Calculations on NiTe (R-3m, #166) with r²SCAN+rVV10 yield a lowest optical phonon at the zone centre (negative if imaginary) of 73.96 cm⁻¹. With r²SCAN with HSE06 band edges, we obtain for the point defect Ce(Ba) in NiAs-type BaO (remark: further charges may be stable) a transition level above valence band (+2/+1) of 2.50 eV and a transition level below conduction band (+2/+1) of 1.30 eV. Calculations on Rb2HgF5 (C2/c, #15) with r²SCAN shifted to the HSE06 gap yield a computed onset above band gap of 0.05 eV, an onset of direct absorption at 10 per μm of 3.79 eV, a direct absorption at 589 nm of 0.36 per μm and an efficiency of an ideal solar cell 0.5 μm thick by direct absorption of 16.0 %. Calculations on YAg2Sn2 (P4/nmm, #129) with r2SCAN yield a colour CIELAB (L*) of 82, a colour CIELAB (a*) of -2, a colour CIELAB (b*) of 5 and a colour CIELAB (C*) of 5. Calculations on CrWMoO6 (P-31c, #163) with r²SCAN+U yield a net moment of 0.67 μB/atom. Calculations on the (102) surface of DyCuAs2 (P4/nmm) (ending in CuAs over Dy) with r2SCAN yield a work function of 3.97 eV. Calculations on the point defect H(i) in CsCl-type RhZn with r2SCAN yield a binding energy of one added H atom of -0.14 eV, a volume that one added H atom takes up of 3.2 Å³ and a change of the cell's net moment with one H atom added of 0.00 μB. Calculations on CoPtNiGa (P4/nmm, #129) with PBEsol yield a volume of 12.3 Å³/atom.